Simulation summary

Task: estimate the HSE12s result for Rb2KAu3Bi2 (space group R-3m) (remark: without LO-TO splitting).
Answer: ω_max(Γ) 156 cm⁻¹

Q: What does r2SCAN give for full-Heusler SnMnNi2 (remark: without LO-TO splitting)?
A: The ω_max(Γ) is 219 cm⁻¹.

Q: What does PET-OMat-S (machine-learned potential) give for In3GaAs2PSb (space group Cm) (remark: without LO-TO splitting)?
A: The ω_max(Γ) is 279 cm⁻¹.

Task: estimate the r2SCAN result for Cu2Er2O5 (space group Pna2_1) (remark: without LO-TO splitting).
Answer: ω_max(Γ) 639 cm⁻¹

Task: estimate the GFN1-xTB (tight binding) result for Nb9Ta (space group P4/mmm) (remark: without LO-TO splitting).
Answer: ω_max(Γ) 170 cm⁻¹

Task: estimate the r2SCAN+rVV10 result for NbOBr2 (space group C2) (remark: without LO-TO splitting).
Answer: ω_max(Γ) 508 cm⁻¹

Q: What does HSE06 give for V6Pb2BaO18 (space group C2) (+1.5% shear, axes [001] and [010]) (remark: without LO-TO splitting)?
A: The ω_max(Γ) is 1022 cm⁻¹.

Task: estimate the PBEsol result for BeCd3SeTe3 (space group R3m) (remark: without LO-TO splitting).
Answer: ω_max(Γ) 507 cm⁻¹